Within HSE06 + spin-orbit coupling, p-type carriers in orthorhombic Na2Mg2FeH8 (Pbam, #55) (remark: The holes are so heavy that they may hop rather than move in bands, which the calculation assumes) is found to have a maximum power factor divided by relaxation time at room temperature of 5.5 ×10¹⁰ W/(m K² s), a maximum power factor divided by relaxation time at 600 K of 6.4 ×10¹⁰ W/(m K² s) and a maximum power factor divided by relaxation time at 900 K of 7.0 ×10¹⁰ W/(m K² s).